According to r²SCAN+rVV10, Na3In4Te8 [P422] has a unit cell volume (15 atoms) of 483.6 Å³.

At the PBEsol level, Zr2AuCu [Pmm2] shows a unit cell volume (Z = 1) of 72.06 Å³ and a volume per atom of 18.01 Å³.